First-principles data

When Co3Sn7 (Im-3m) is calculated with r2SCAN, the modulus of rigidity is 47.5 GPa, the elastic modulus (E) is 124 GPa, the Poisson's ratio ν is 0.30, the D$_{calc}$ is 8.69 g cm⁻³, the modulus of hydrostatic compression is 104 GPa and the universal anisotropy index A^U is 0.36. We ran r²SCAN+rVV10 on C$_{6}$H$_{7}$NO$_{2}$ (#2) and found that its per-atom electron population of the occupied N(2p) states is 3.6 and its centroid of the occupied N 2p PDOS (E$_{VBM}$ = 0) is -3.50 eV. We ran r2SCAN on Y2GaAl3 (Pmm2) and found that its bulk modulus B$_{0}$ is 78 GPa. We ran r2SCAN on CsCl-type CaPd (Pm-3m) and found that its volume is 21.7 A^3/atom. We ran r2SCAN on RhNi$_{2}$MgB (#123) and found that its interband part of Im ε(ω) at a photon energy of 0.5 eV is 36, its interband part of Im ε(ω) at a photon energy of 0.75 eV is 45, its interband part of Im ε(ω) at a photon energy of 1 eV is 52, its interband part of Im ε(ω) at a photon energy of 1.25 eV is 49, its interband part of Im ε(ω) at a photon energy of 1.5 eV is 43 and its interband part of Im ε(ω) at a photon energy of 2 eV is 19. When Ir$_{2}$Hf$_{2}$Y (#139) is calculated with r2SCAN, the interband part of Im ε(ω) at a photon energy of 0.5 eV is 59, the interband part of Im ε(ω) at a photon energy of 0.75 eV is 32, the interband part of Im ε(ω) at a photon energy of 1 eV is 20, the interband part of Im ε(ω) at a photon energy of 1.25 eV is 21, the interband part of Im ε(ω) at a photon energy of 1.5 eV is 24 and the interband part of Im ε(ω) at a photon energy of 2 eV is 15. When AgPd$_{5}$ (#59) is calculated with r2SCAN, the per-atom electron population of the occupied Pd(4d) states is 9.3, the centroid of the occupied Pd 4d PDOS (E$_{F}$ = 0) is -2.33 eV, the per-atom electron population of the occupied Ag(4d) states is 9.8 and the centroid of the occupied Ag 4d PDOS (E$_{F}$ = 0) is -4.19 eV. We ran r²SCAN+rVV10 on CrFrP$_{2}$S$_{7}$ (#5) and found that its distance to the convex hull is 0.0 meV atom⁻¹, its D$_{calc}$ is 3.34 g cm⁻³ and its formation energy with SOC is -0.736 eV/atom.